First-principles data

Cs2CeYSe4 [P-3m1] | r2SCAN+rVV10 | magnetic moment: 0.12 Bohr magnetons per atom
VMn3Sn2C2 [P3m1], on the lattice of VMn3Ga2C2 | DFT-HSE06 | magnetic moment: 1.07 Bohr magnetons per atom
Ca4Mn4O11 [P21] | r2SCAN+U | magnetic moment: 0.00 Bohr magnetons per atom
Ge2WO5 [Immm] | DFT-r2SCAN | magnetic moment: 0.00 Bohr magnetons per atom